* YAuS2 (space group R-3m), Y_{i} defect: r2SCAN+rVV10 with HSE06 band edges (remark: further charges may be stable) ε(3+/+) − E_v 0.85 eV, E_c − ε(3+/+) 1.91 eV